Simulation summary

a-SiYON (25.8 at.% Si, 11.6 at.% Y, 50.1 at.% O and 12.5 at.% N)
functional: r²SCAN+rVV10
remark: a learned potential made the glass
κ_min (Cahill-Pohl, 300 K): 1.1 W/(m·K)
high-temperature minimum thermal conductivity (Cahill model): 1.4 W/(m·K)
longitudinal speed of sound: 6.38 km s⁻¹
transverse elastic wave velocity: 3.53 km s⁻¹

Ge₄SiSn₃ [Cm]
functional: vdW-DF3-opt2
theoretical E_gap: 0.00 eV

Al₄C₅Zr₂ [R3̄m]
functional: r2SCAN
4d orbital population per Zr atom (occupied states): 2.7
3p orbital population per Al atom (occupied states): 1.5
2p orbital population per C atom (occupied states): 3.7
mean energy of the filled carbon 2p states measured from the Fermi level: -2.76 eV

Ni₃Pd₃Ti₂ [C222]
functional: HSE06
longitudinal sound velocity vl (polycrystalline): 5.715 km s⁻¹
transverse acoustic velocity vT in polycrystalline form: 2.942 km s⁻¹
θD^el: 415.0 K

NaCmPo₂ [R3̄m]
functional: r²SCAN+rVV10
Cm 6d electron count per atom (filled states): 1.9
centre of the filled Cm 6d band with respect to the valence band maximum: -2.56 eV
Cm 5f electron count per atom (filled states): 7.1
centre of the filled Cm 5f band with respect to the valence band maximum: -3.48 eV
6p orbital population per Po atom (occupied states): 4.7
polonium 6p band centre (filled states only, valence band top at zero): -1.75 eV

Y6Pd2LiZn3 [I4mm]
functional: r2SCAN
formation energy: -0.51 eV atom⁻¹

Pd₂RhSb₄ [C2/m]
functional: r2SCAN
atomic volume: 21.5 A^3/atom

AgKPb₂ [Cmcm]
functional: r2SCAN
free-carrier plasma frequency: 3.26 eV
Fermi velocity vF (rms): 7.14 ×10⁵ m/s
figure of merit ρ0λ: 34.4 ×10⁻¹⁶ Ω m²
plasma frequency along the direction where it is lowest: 2.71 eV
largest principal plasma frequency: 3.56 eV
product of resistivity and electron mean free path along the most favourable axis: 28.8 ×10⁻¹⁶ Ω m²

BaPt₂Y [P4/mmm]
functional: r2SCAN
unscreened free-carrier plasma energy ħω_p: 4.75 eV
lowest of the three principal unscreened plasma energies: 3.84 eV
energy of the lowest-lying plasmon: 10.41 eV
solar-weighted absorptance of an optically thick sample: 47 %
T_vis of a 10 nm film: 24 %
spectral width of the indefinite-permittivity range: 0.00 eV

Ca₂MnO₆Ta [P2₁/m], at 300 kelvin
functional: r²SCAN+U
phonon thermal conductivity (κph): 4.8 W/(m·K)
lattice contribution to thermal conductivity in the isotopically pure limit: 4.8 W/(m·K)
lattice thermal conductivity at a grain size of 100 nm: 3.6 W/(m·K)
lattice thermal diffusivity: 1.7 mm²/s
isochoric heat capacity Cv: 2.77 MJ/(m³ K)
heat-capacity-weighted anharmonic linewidth (% of frequency): 2.2

NbPt2Cu [I4/mmm]
functional: r2SCAN
4d orbital population per Nb atom (occupied states): 4.2
mean energy of the filled niobium 4d states measured from the Fermi level: -3.59 eV
5d orbital population per Pt atom (occupied states): 8.9
mean energy of the filled platinum 5d states measured from the Fermi level: -4.43 eV
3d orbital population per Cu atom (occupied states): 9.7
mean energy of the filled copper 3d states measured from the Fermi level: -3.29 eV

Zr5MnAs3 [P63/mcm]
functional: r²SCAN + SOC
spin-only magnetisation: 0.13 T

CoSi2 [Cmce]
functional: r2SCAN
mean atoms-in-molecules (AIM) charge on Co: -0.91 e
mean atoms-in-molecules (AIM) charge on Si: 0.46 e

Ca₃I₃P [I4₁32]
functional: DD-r²SCANH with spin-orbit coupling
theoretical E_gap: 3.57 eV

uranium trioxide (UO₃) [P2₁2₁2₁], Ta atom occupying a U lattice site (Ta_U), substituted fraction x = 1/8
functional: PBEsol+U
total spin magnetic moment of the cell: 1 μ_B
largest on-site spin moment: 0.538 μ_B

hexagonal AlN(101̄0)/orthorhombic Ca₂Sn(001) junction, fit 3
functional: r²SCAN+rVV10
work of separation per unit area: 1.53 J/m2
shortest interatomic distance across the interface: 2.29 angstrom
interface dipole barrier: 0.203 eV